{"compound": "Li₃ScBi₂", "space_group": "P3̄m1", "method": "PET-OMat-S (machine-learned potential)", "cell volume V (6 atoms) [Å³]": 128.2}
{"compound": "Ba₂Ti₂SiO₈", "space_group": "Cm", "method": "DFT (r2SCAN)", "cell volume V (Z = 4) [Å³]": 812.8}
{"compound": "Ba₆Zn₂CdIn₃", "space_group": "Immm", "method": "PET-OMat-S (machine-learned potential)", "cell volume V (Z = 2) [Å³]": 910.0, "volume per atom [Å³]": 37.92}
{"compound": "Ti₃Mo₂Si₃", "space_group": "Amm2", "method": "DFT (r2SCAN)", "cell volume V [Å³]": 471.7, "number of formula units Z": 4}
{"compound": "HgCdSeTe", "space_group": "P3m1", "method": "PW91+U", "cell volume V [Å³]": 133.4, "number of atoms in the cell": 4, "volume per atom [Å³]": 33.36}
{"compound": "TaNbN₂", "space_group": "P3m1", "method": "DFT (r2SCAN)", "cell volume V [Å³]": 129.0, "number of atoms in the cell": 12}
{"compound": "La2Pd2SiGe3", "space_group": "Amm2", "method": "DFT (r2SCAN)", "cell volume V [Å³]": 332.8, "number of formula units Z": 2}
{"compound": "Zn₉Se₈", "space_group": "Fm3̄m", "method": "SevenNet-l3i5 (machine-learned potential)", "cell volume V [Å³]": 1622, "number of atoms in the cell": 68}